First-principles data

When ZnNb2Se4 (C2/m) is calculated with r²SCAN, the average atomic basin volume of zinc from Bader analysis is 12.1 Å^3, the average atomic basin volume of niobium from Bader analysis is 14.3 Å^3 and the average atomic basin volume of selenium from Bader analysis is 25.2 Å^3. We ran r²SCAN on LaAu<sub>9</sub>In<sub>2</sub> (R-3m, rhombohedral) and found that its R(450 nm) is 58 %, its R(550 nm) is 57 %, its R(633 nm) is 62 % and its R(650 nm) is 64 %. When Rb<sub>3</sub>La<sub>2</sub>YSe<sub>6</sub> (C2/m, monoclinic) is calculated with r2SCAN+rVV10, the 4p-projected electron count per Rb site in the occupied bands is 6.0, the band center ε_4p − E<sub>VBM</sub> of occupied Rb states is -10.18 eV, the 5d-projected electron count per La site in the occupied bands is 1.7, the 4f-projected electron count per La site in the occupied bands is 0.2, the band center ε_4f − E<sub>VBM</sub> of occupied La states is -0.66 eV and the 4d-projected electron count per Y site in the occupied bands is 1.7. When C<sub>8</sub>H<sub>7</sub>IO<sub>2</sub>Ru (P-1, triclinic) is calculated with HSE06, the calculated E<sub>g</sub> is 3.44 eV.